{"formula": "monoclinic WNbS2TeSe", "sg": "Pm, #6", "xc": "rVV10", "density of states N(E) averaged over approximately EF ± 0.4 eV [states/eV per atom]": 0.437, "shear modulus (VRH average) [GPa]": 24.16, "Hill Young's modulus EH [GPa]": 61.77, "max. Γ phonon freq. (computed cell) [cm-1]": 375.1, "Poisson's ratio (Voigt–Reuss–Hill average)": 0.278}
{"formula": "orthorhombic YRh2Al2", "sg": "Fmmm, #69", "xc": "vdW-DF2", "density of states N(E) averaged over approximately EF ± 0.4 eV [states/eV per atom]": 0.537}
{"formula": "trigonal Au3Ag7Sn", "sg": "P3m1, #156", "xc": "DFT-HSE06", "density of states N(E) averaged over approximately EF ± 0.4 eV [states/eV per atom]": 0.240}
{"formula": "tetragonal La2Ag3Zn4In", "sg": "P-4m2, #115", "xc": "DFT-r2SCAN", "density of states N(E) averaged over approximately EF ± 0.4 eV [states/eV per atom]": 0.650}
{"formula": "triclinic CuAgN2C2O2", "sg": "P-1, #2", "case": "P-1 ordered phase, 0% dissimilar pairs", "xc": "rev-vdW-DF2", "density of states N(E) averaged over approximately EF ± 0.4 eV [states/eV per atom]": 0.250, "energy per atom referenced to the C2/m atomic arrangement [meV atom⁻¹]": 54.54}
{"formula": "hexagonal Mg3Ag3Sn", "sg": "P6_3/m, #176", "case": "Vac_Sn^{0} center, simulation box of 28 atoms", "xc": "r2SCAN+SOC", "density of states N(E) averaged over approximately EF ± 0.4 eV [states/eV per atom]": 0.312}
{"formula": "triclinic Zr5TiC6", "sg": "P-1, #2", "case": "Cl_C center (next to 6 Zr), 1 of 18 replaced", "xc": "BEEF-vdW", "density of states N(E) averaged over approximately EF ± 0.4 eV [states/eV per atom]": 0.197}
{"formula": "cubic Np4SO3", "sg": "Pm-3m, #221", "case": "Ta_Np center (next to 4 O and 2 S), doped with 25% tantalum", "xc": "TASK", "remark": "doubtful", "density of states N(E) averaged over approximately EF ± 0.4 eV [states/eV per atom]": 0.737, "spin polarization ratio near the Fermi energy [%]": 67.49}
{"formula": "matlockite-type EuOCl", "case": "F_O center, 1 of 8 replaced", "xc": "DFT-r2SCAN", "density of states N(E) averaged over approximately EF ± 0.4 eV [states/eV per atom]": 0.560, "spin polarization ratio near the Fermi energy [%]": 100, "net spin magnetisation per cell [Bohr magnetons]": 49, "highest spin magnetic moment among all atomic sites [Bohr magnetons]": 6.146}
{"formula": "orthorhombic ZrI2Cl", "sg": "Ama2, #40", "xc": "r2SCAN+rVV10", "remark": "doubtful: the cell's symmetry or starting geometry may have kept it from a lower structure", "density of states N(E) averaged over approximately EF ± 0.4 eV [states/eV per atom]": 0.507}
{"formula": "orthorhombic In3Ga3PSb5", "sg": "Pmm2, #25", "case": "-3.6% equibiaxial strain in (001), other strain components zero", "xc": "DFT (LDA)", "density of states N(E) averaged over approximately EF ± 0.4 eV [states/eV per atom]": 0.385}
{"formula": "orthorhombic K2AuBr3Cl", "sg": "Amm2, #38", "xc": "N12", "density of states N(E) averaged over approximately EF ± 0.4 eV [states/eV per atom]": 0.323}
{"formula": "tetragonal Fe3Ir4Si", "sg": "I4/mmm, #139", "xc": "DFT-HSE06", "density of states N(E) averaged over approximately EF ± 0.4 eV [states/eV per atom]": 0.266, "highest spin magnetic moment among all atomic sites [Bohr magnetons]": 3.698}
{"formula": "orthorhombic LiNb2O4", "sg": "Pnnm, #58", "case": "Vac_Li^{0} center, simulation box of 28 atoms", "xc": "DFT-PBEsol", "density of states N(E) averaged over approximately EF ± 0.4 eV [states/eV per atom]": 0.530}
{"formula": "trigonal In3Al5N6P2", "sg": "P3m1, #156", "case": "Mg_Al center (site 2 of 5), 1 of 15 replaced", "xc": "DFT-HSE06", "density of states N(E) averaged over approximately EF ± 0.4 eV [states/eV per atom]": 0.058}
{"formula": "tetragonal LaRhSi3", "sg": "I4mm, #107", "case": "Ga_Si center (5-fold site), doped with 16.7% gallium", "xc": "LAK", "density of states N(E) averaged over approximately EF ± 0.4 eV [states/eV per atom]": 0.299}